{"compound": "lanthanum oxyselenide", "space_group": "P-3m1, no. 164", "system": "mobile electrons", "method": "r2SCAN + spin-orbit coupling", "Seebeck coefficient at 300 K and a carrier concentration of 1e+18 cm⁻³ [μV/K]": -571, "Seebeck coefficient at 300 K and a carrier concentration of 1e+19 cm⁻³ [μV/K]": -374, "Seebeck coefficient at 300 K and a carrier concentration of 1e+20 cm⁻³ [μV/K]": -191, "Seebeck coefficient at 300 K and a carrier concentration of 1e+21 cm⁻³ [μV/K]": -71}